First-principles data

Q: What does r2SCAN+rVV10 give for InLaSr₂Te₄ in P2/m, No. 10?
A: The me* along b is 0.32 mₑ, the effective electron mass m*e (∥ [101]) is 0.34 mₑ and the conduction-band effective mass at 2° from [101̄] is 4.0 mₑ.

Task: estimate the r2SCAN+rVV10 result for U₃AgRb₄S₈ in R3̄m, No. 166.
Answer: DOS(EF) (with SOC) 0.27 per eV per atom

Task: estimate the r2SCAN+rVV10 result for La4Cu3Sb8 in P-4m2.
Answer: interband ε2 at 3 eV 15 and interband ε2 at 5 eV 8.6

Task: estimate the r2SCAN+rVV10 result for a film of Fm3̄m Na₂S(111) on I4₁/a SrAu₂O₄(100), fit 2.
Answer: work of separation 0.954 J/m2, closest atomic contact across the interface 2.12 Å and interface dipole -2.05 eV

Task: estimate the PET-OMAD-S (machine-learned potential) result for ordered W₀.₃₇₅Mo₀.₆₂₅ in Imm2, No. 44.
Answer: formation energy per atom 0.00 eV atom⁻¹

Q: What does DFT (r2SCAN) give for NbCd3 in Pm-3m?
A: The modulus of rigidity (G) is 52.9 GPa, the E is 136 GPa, the Poisson's coefficient ν is 0.28, the ρ_calc is 9.16 g cm⁻³, the bulk modulus is 105 GPa and the universal elastic anisotropy index is 0.48.

Task: estimate the r2SCAN+rVV10 result for ZnYRbSe₃ in Cmcm, No. 63.
Answer: formation energy per atom -1.64 eV atom⁻¹

Q: What does DFT (r2SCAN) give for Ga₂In₂Ge in P4/mbm, No. 127?
A: The real part ε1 of the complex permittivity for 633 nm light is -38 and the imaginary permittivity ε″ at 633 nm is 25.

Q: What does PET-MAD-S 1.6 (machine-learned potential) give for AuCuBr6 in R-3?
A: The lowest optical-branch frequency at the BZ center (negative for an imaginary mode) is 38.50 cm-1.

Q: What does DFT (r2SCAN) give for C14H24N2NiO15P4 in C2/c (at 1 GPa)?
A: The largest atomic spin magnetic moment is 1.682 μ_B.

Q: What does r2SCAN+rVV10 give for CuSn2As3 in Cc (at 600 K) (remark: metallic, and in good metals electrons carry most of the heat; the lattice part leaves out scattering by electrons, so may be too high)?
A: The grain-interior phonon thermal conductivity parallel to a at 100 nm grain size is 3.0 W/m·K, the single-grain lattice thermal conductivity κl (b axis, 100 nm grain) is 2.9 W/m·K and the lattice thermal conductivity along the c axis within a single 100 nm grain is 3.0 W/m·K.

Q: What does DFT (r2SCAN) give for ZrLi₂KCsS₄ in P2, No. 3?
A: The lowest optical-branch frequency at the BZ center (negative for an imaginary mode) is 14.65 cm-1, the orientationally averaged electronic relative permittivity εr,∞ is 3.460 and the orientationally averaged refractive index in the long-wavelength limit is 1.860.

Q: What does HSEsol give for Na₂KAs in Immm, No. 71?
A: The calculated band gap is 1.17 eV.

Q: What does DFT (r2SCAN) give for Ga₃MnSc₃ in C2/m, No. 12?
A: The modulus of rigidity (G) is 53.1 GPa, the E is 131 GPa, the Poisson's coefficient ν is 0.24, the ρ_calc is 4.95 g cm⁻³, the bulk modulus is 83.2 GPa and the universal elastic anisotropy index is 0.25.

Task: estimate the DFT (r2SCAN) result for Al₂Zn₃Ba₂ in C2/m, No. 12.
Answer: interband ε2 at 3 eV 11 and interband ε2 at 5 eV 4.1

Q: What does r2SCAN+DMFT at 600 K, paramagnetic, with an assumed rate for phonons give for Ni₄LiO₅ in I4/m, No. 87 (double counting: following, bands: r2scan, kelvin: 600)?
A: The DMFT resistivity at 600 K is 311 μΩ-cm.